Simulation summary

Calculations on monoclinic Hg$_5$ZnS$_4$TeSe (Pm, No. 6) with Stillinger-Weber (force field) yield a unit cell volume (12 atoms) of 311.7 Å³ and a volume per atom of 25.97 Å³.